Crystal  Space group  Functional  Remark  Result
O5WYZn  Pbam  DFT-r2SCAN  -  unit cell volume 385.9 Å³; number of formula units Z 4
AsNiPZr  P4/nmm  DFT-r2SCAN  -  unit cell volume 123.3 Å³; number of formula units Z 2
Rb2Te5  C2/m  DFT-r2SCAN  -  unit cell volume (Z = 2) 564.7 Å³
Au2HgSSe3Si  Cm  WC  doubtful: it relaxed to a cell whose proportions differ from the given one's by over 8%  unit cell volume 365.2 Å³; number of formula units Z 2
CSi3  P-3m1  GFN1-xTB (tight binding)  -  unit cell volume 130.3 Å³; number of atoms in the cell 8
CCa2Fe2Pb2  C2/m  DFT-r2SCAN  -  unit cell volume (14 atoms) 284.9 Å³; volume per atom 20.35 Å³
CuInS3Sr  P21/m  r²SCAN+D3(BJ)-ATM  -  unit cell volume (12 atoms) 257.0 Å³
Fe8MgZr3  R3m  DFT-r2SCAN  -  unit cell volume (hexagonal axes) 523.8 Å³; number of formula units Z 3